r2SCAN shifted to the HSE06 gap gives Cs2RuCl2F4 (space group Fmmm) a refractive index along the a axis at 589 nm of 1.83, a refractive index along the b axis at 589 nm of 1.66 and a refractive index at 589 nm for light polarized along c of 1.63. r2SCAN+rVV10 gives CdOH (space group C2/m) a m*h,b of 0.49 mₑ, a hole effective mass at 10° from the normal to the ab plane of 0.76 mₑ and a hole mass 10° off the a-axis of 3.3 mₑ. r2SCAN predicts that V5FeRu2 (space group I4/mmm) (remark: metallic, and in good metals electrons carry most of the heat) has a bulk modulus divided by modulus of rigidity of 2.04, a longitudinal sound velocity of 6.24 km/s, a transverse speed of sound of 3.40 km/s, a vm of 3.79 km/s, a θD of 480 K and a minimum lattice thermal conductivity of 1.3 W m-1 K-1. PBEsol+DMFT predicts that TaCo (space group Pm-3m) (remark: not the ground state) has a largest long-lived d-shell local moment in the paramagnetic state of 0.698 μ_B, a largest unscreened (instantaneous) d-shell local moment of 1.551 μ_B and an effective mass enhancement of 1.924. r2SCAN+rVV10 gives P63cm GdInO3(10-10) on P212121 KAs(001) a separation work of 0.93 J m-2, a shortest interatomic distance across the interface of 2.50 Å and a dipole potential step across the interface of 1.83 eV. r2SCAN+rVV10 gives the (010) BaIn2Se4 surface (space group Fddd) (Se termination above 2 Ba, from the bulk band edges) a surface ionisation energy of 5.1 eV. r2SCAN gives NiPdCuAu (space group I-4m2) a minimum nickel–gold bond distance d_min of 2.65 Å, a minimum nickel–palladium bond distance d_min of 2.65 Å and a minimum palladium–copper bond distance d_min of 2.65 Å. r2SCAN predicts that CaLa3Si8 (space group P-4m2) has an orbital-resolved DOS at EF for Ca 3d (eV⁻¹ per Ca atom) of 0.29, an orbital-resolved DOS at EF for La 5d (eV⁻¹ per La atom) of 0.48, an orbital-resolved DOS at EF for La 4f (eV⁻¹ per La atom) of 0.14 and an orbital-resolved DOS at EF for Si 3p (eV⁻¹ per Si atom) of 0.19. PET-MAD-S 1.6 (machine-learned potential) gives SnSi2 (space group I41/amd) (+1.6% biaxial strain in the (110) plane, other dimensions held) a strain-induced change in total energy of 5.802 meV/atom and a half-trace of the in-plane stress tensor (compression negative) of 2.277 GPa. LMBJ gives BaSnSSe (space group Pmm2) a conduction-band effective mass of 0.42 mₑ. HSE06 gives the (010) Na2NiCrF7 surface (space group Imma) (NiF (out of NaNiF) termination above 2 F, from the bulk band edges) a surface electron affinity χ of 1.4 eV. r2SCAN+rVV10 gives calcium chloride iodide (space group C2/m) a conduction-band effective mass of 1.20 mₑ. r2SCAN+rVV10 predicts that Fr2PdCl5 (space group P4/mmm) (remark: may be too low, without LO-TO splitting) has a frequency of the highest phonon mode of 326 cm⁻¹. r2SCAN+rVV10 predicts that Y3Te2Se2 (space group C2/m) has a V/N of 29 Å^3/atom. r2SCAN+SOC gives La2MnCu3Ge4 (space group P-4m2) a magneto-crystalline anisotropy energy density K_MCA of -0.21 MJ/m³, a magnetic anisotropy energy (MAE) of -0.24 meV per magnetic atom and a total spin magnetisation (μ₀M_spin) of 0.25 T. HSE06 gives ZnFeF5 (space group P21/c) a highest Fe on-site moment magnitude within atom-centered spheres of 4.08 μ_B and a highest F on-site moment magnitude within atom-centered spheres of 0.10 μ_B.